Calculated properties

According to r2SCAN+rVV10, triclinic C10H14N2O2S (space group P-1, triclinic) has an atomic volume of 9 Å3/atom.

At the PET-OMat-S (machine-learned potential) level, tetragonal Ni2MnAs (space group P4/mmm, tetragonal) (-0.8% biaxial strain in the (001) plane) shows an atomic volume of 12 Å3/atom.